DFT results

CdI2-type platinum dioxide, for T = 300 K; r2SCAN+rVV10; phononic part of the thermal conductivity 280 W/m·K; isotopically pure lattice thermal conductivity 300 W/m·K; polycrystalline lattice thermal conductivity (100 nm grain size) 71 W/m·K; phonon thermal diffusivity 110 mm²/s; heat capacity at constant volume (C_v) 2.54 MJ/(m³ K); mode-heat-capacity-weighted average anharmonic linewidth as a percentage of frequency 0.17
cubic gallium phosphide (GaP) (space group Pa-3, #205); r2SCAN meta-GGA; ν (Hill average) 0.188; empirically predicted hardness H_V 9.776 GPa; speed of sound (longitudinal, polycrystalline) 6.133 km s⁻¹; transverse acoustic velocity v_T in polycrystalline form 3.803 km s⁻¹; elastic-constant Debye temperature T_D 470.5 K [experiment: GaP (F-43m): Poisson's ratio = 0.31 (single crystal), longitudinal speed of sound = 6.3 km/s, transverse speed of sound = 3.75 km/s; GaP (sphalerite, F-43m): Debye temperature = 446 K; GaP (zinc-blende, F-43m): Knoop hardness = 950 kgf/mm², or 9.32 GPa]
CaLaRh4Ge4 (space group P4/mmm); r2SCAN meta-GGA; absorptive part of the interband relative permittivity at 0.5 eV 35; absorptive part of the interband relative permittivity at 0.75 eV 26; absorptive part of the interband relative permittivity at 1 eV 27; absorptive part of the interband relative permittivity at 1.25 eV 26; absorptive part of the interband relative permittivity at 1.5 eV 19; absorptive part of the interband relative permittivity at 2 eV 14
orthorhombic RbFeCl3·2H2O (space group Pcca, #54); HSE06 hybrid DFT; highest Fe on-site moment magnitude within atom-centered spheres 3.48 Bohr magnetons [experiment: RbFeCl3(H2O)2 (phase not stated): ordered moment = 3.9 μB (for Fe, neutron diffraction)]
triclinic MnSnF4 (space group P-1, #2); r2SCAN+U; elastic tensor component C44 24.8 GPa; elastic tensor component C55 32.5 GPa; elastic tensor component C66 26.3 GPa; elastic tensor component C14 -0.3 GPa; elastic tensor component C15 10.6 GPa; elastic tensor component C16 -5.3 GPa
(0001)-oriented rhombohedral Sb2TeSe2 surface (space group R-3m, #166), Se termination above Sb, from the bulk band edges; HSE06 hybrid DFT; CBM depth below vacuum 4.68 eV
orthorhombic lanthanum selenite (La2(SeO3)3) (space group Pnma, #62), interstitial O, optimal growth conditions for forming the defect; r2SCAN with HSE06 band edges (remark: further charges may be stable); formation energy with the Fermi level at midgap 0.99 eV
P6/mmm LaCu2(10-10) on F-43m TiPtGe(110); r2SCAN+rVV10; shortest distance across the interface 2.41 Å; interfacial dipole shift -0.14 eV
WZr on an Al2O3 substrate; r2SCAN with HSE06 band edges (remark: a learned potential made the glass; doubtful); p-type Schottky barrier height 4.657 eV
Ba2Ru3O10 (space group C2/m); HSE06 hybrid DFT; theoretical minimum direct energy gap 1.42 eV
HfZrTiNi2Pd2As4 (space group Pm); r2SCAN meta-GGA; Hf 5d PDOS at E_F (states/eV/Hf atom) 0.19; Zr 4d PDOS at E_F (states/eV/Zr atom) 0.28; Ti 3d PDOS at E_F (states/eV/Ti atom) 0.53; Ni 3d PDOS at E_F (states/eV/Ni atom) 0.20; Pd 4d PDOS at E_F (states/eV/Pd atom) 0.080; As 4s PDOS at E_F (states/eV/As atom) 0.006
orthorhombic V4Ge2N (space group Pbam, #55); r2SCAN meta-GGA; modulus of the nitrogen nuclear quadrupole coupling e²Qq/h 0.332 MHz; highest zero-field quadrupole resonance frequency of the N nuclei 0.262 MHz
monoclinic Eu(SO4)(OH) (space group P2_1/c, #14); r2SCAN meta-GGA; theoretical minimum direct energy gap 0.49 eV
CaNi2SiAs (space group I4mm); r2SCAN meta-GGA; real part of the dielectric function at 633 nm 0.96; imaginary part of the dielectric constant at a wavelength of 633 nm 8.4
α-Ta2C (space group P-3m1); r2SCAN meta-GGA; theoretical band gap 0.00 eV [experiment: band gap = 0 eV (a metal, no gap)]
rhombohedral Zn2AlBiO6 (space group R3, #146); OFR2; effective mass of electrons 0.23 m_0
trigonal NiPtIrO6 (space group P-31c, #163); r2SCAN+U; DOS-weighted average phonon frequency ω_av 386 cm⁻¹; T_D derived from the average phonon frequency 741 K; widest gap in the phonon density of states 113 cm⁻¹; phonon zero-point energy E_ZP 71.8 meV/atom; specific heat at constant volume at 298 K 0.304 J/(g K)
triclinic MoHC2O3Cl6 (space group P-1, #2); r2SCAN+U+rVV10; shortest Mo–Cl distance 2.32 Å
orthorhombic lead uranate (PbUO4) (space group Pbcm, #57), Pb vacancy defect; r2SCAN with HSE06 band edges (remark: further charges may be stable); number of singly occupied orbitals in the +2 charge state 2; number of singly occupied orbitals in the 0 charge state 0.00; number of singly occupied orbitals in the -2 charge state 0.00
rhombohedral Cu2TeBr6 (space group R-3, #148); r2SCAN+rVV10 shifted to the HSE06 gap; n_o(589 nm) 3.32; refractive index at 589 nm for light polarized along c 2.73
Pt2AuCu3 (space group P4/mmm); HSE06 hybrid DFT; theoretical band gap 0.00 eV
(110)-oriented orthorhombic Ba3Sn5 surface (space group Cmcm, #63), Sn termination above Ba; r2SCAN meta-GGA; surface relaxation Δz of the outer Sn atoms (relative to the slab center, outward positive) -0.05 Å
MgAg4Au (space group C2/m); r2SCAN meta-GGA; elastic tensor component C44 43.7 GPa; elastic tensor component C55 28.0 GPa; elastic tensor component C66 46.1 GPa; elastic tensor component C15 14.6 GPa; elastic tensor component C25 -1.7 GPa; elastic tensor component C35 -17.9 GPa
(101)-oriented tetragonal Na14Li surface (space group P4_2/mnm, #136); r2SCAN meta-GGA; γ_surf 0.25 J m⁻²
monoclinic Gd(OH)2Cl (space group P2_1/m, #11); r2SCAN shifted to the HSE06 gap; static refractive index n(0) 1.80; high-frequency dielectric constant ε_∞ 3.24; 589 nm refractive index 1.82; double refraction at long wavelengths 0.039; Δn at 589 nm 0.041; Abbe number (ν_d) 58
monoclinic IrPd3Ge4 (space group Pm, #6); r2SCAN meta-GGA; CIE L* 77; a* value -1; CIE b* 1; C* (CIELAB color) 1
Ba2AuSe (space group Pmmn); r2SCAN+rVV10; theoretical band gap 0.00 eV
orthorhombic SrHoNiH5 (space group Pbcm, #57); Meep, on r2SCAN with the gap of HSE06; WGP extinction ratio at 193 nm 33.6 dB; TM transmittance of the wire-grid polarizer at 193 nm 28 %
rhombohedral CaLa2Cu2Al7 (space group R-3m, #166); r2SCAN meta-GGA; shortest Cu–Al distance 2.52 Å; Al–Al nearest-neighbor distance 2.77 Å; shortest Ca–Cu distance 3.24 Å; shortest La–Al distance 3.30 Å
rhombohedral UHTe2 (space group R3m, #160); r2SCAN+rVV10; m_n* parallel to the (001) plane 2.3 m_0; m_e*[001] 25 m_0
orthorhombic BaSrAuSi3 (space group Fmmm, #69); r2SCAN meta-GGA; volume per atom 25.0 Å3/atom
tetragonal barium tungstate, CB electrons; HSE06 + spin-orbit coupling; Seebeck coefficient at 600 K and a carrier concentration of 1e+18 cm⁻³ -781 μV/K; Seebeck coefficient at 600 K and a carrier concentration of 1e+19 cm⁻³ -583 μV/K; Seebeck coefficient at 600 K and a carrier concentration of 1e+20 cm⁻³ -386 μV/K; Seebeck coefficient at 600 K and a carrier concentration of 1e+21 cm⁻³ -196 μV/K